{"formula": "WIrCo2", "sg": "Cmcm", "xc": "PBEsol", "remark": "other calculations of this phase find no net moment", "total magnetic moment [μB per formula unit]": 0.52}
{"formula": "OsIr2", "sg": "Immm", "xc": "r²SCAN", "total magnetic moment per formula unit [μB]": 0.00}
{"formula": "NiY₅S₄", "sg": "No. 87", "xc": "r²SCAN", "magnetic moment [μB/formula unit]": 0.00}
{"formula": "AlY₃Si₅ON₁₀", "sg": "No. 3", "xc": "r2SCAN0", "magnetic moment [μB/formula unit]": 0.00}
{"formula": "VCdCu₂S₂Se₂", "sg": "No. 42", "xc": "LDA", "remark": "another spin order may be lower", "total magnetic moment per formula unit [μB]": 1.00}
{"formula": "Mn₂BaP₂", "sg": "No. 139", "xc": "rVV10", "total magnetic moment [μB per formula unit]": 2.88}
{"formula": "Au5Sn", "sg": "P-62m", "xc": "r²SCAN", "magnetic moment per formula unit [μB]": 0.00}
{"formula": "AlFeCa₃Si₃O₁₂", "sg": "No. 206", "xc": "r2SCAN+U", "total magnetic moment [μB per formula unit]": 0.00}
{"formula": "FePt₃", "sg": "No. 12", "xc": "LDA", "remark": "other calculations of this phase find no net moment", "magnetic moment [μB per formula unit]": 3.81}
{"formula": "MnRb₄As₂S₈", "sg": "No. 2", "xc": "r2SCAN+rVV10", "magnetic moment per formula unit [μB]": 0.00}
{"formula": "RbCdN₃O₆", "sg": "No. 5", "xc": "r²SCAN", "net moment per formula unit [μB]": 0.00}
{"formula": "Zn₂Ir", "sg": "No. 139", "xc": "r2SCAN+rVV10", "magnetic moment [μB per formula unit]": 0.00}
{"formula": "CoFeMnSi", "sg": "No. 216", "xc": "BLYP", "total spin moment [μB per formula unit]": 4.01}
{"formula": "Na₁₁Te₄F₃", "sg": "No. 44", "xc": "r²SCAN", "net moment [μB/formula unit]": 0.00}
{"formula": "CuCo₄Ta₂Ti₃", "sg": "No. 99", "xc": "PBEsol", "remark": "another spin order may be lower", "magnetic moment [μB/formula unit]": 2.4}
{"formula": "Fe3Se4", "sg": "C2/m", "xc": "r²SCAN", "magnetic moment [μB per formula unit]": 0.00}
{"formula": "MgTi2B6", "sg": "C2/m", "xc": "PBEsol", "total magnetic moment per formula unit [μB]": 0.00}
{"formula": "Fe₄ScAs₂", "sg": "No. 136", "xc": "LDA", "magnetic moment per formula unit [μB]": 5.40}
{"formula": "Sb₃Te₂Se", "sg": "No. 164", "xc": "rev-vdW-DF2", "magnetic moment [μB/formula unit]": 0.00}
{"formula": "LiCrAsBr", "sg": "P3m1", "xc": "PBEsol+U", "remark": "another spin order may be lower", "magnetic moment [μB/formula unit]": 3.10}
{"formula": "ZnCdTe₂", "sg": "No. 122", "xc": "HSE06", "magnetic moment per formula unit [μB]": 0.00}
{"formula": "Hf₂₀SrSe₁₂", "sg": "No. 166", "xc": "r²SCAN", "net moment per formula unit [μB]": 0.00}
{"formula": "SnCd₄RbAs₂", "sg": "No. 166", "xc": "PBEsol", "net moment [μB/formula unit]": 0.00}
{"formula": "ZnF2", "sg": "Pa-3", "xc": "r2SCAN+rVV10", "magnetic moment per formula unit [μB]": 0.00}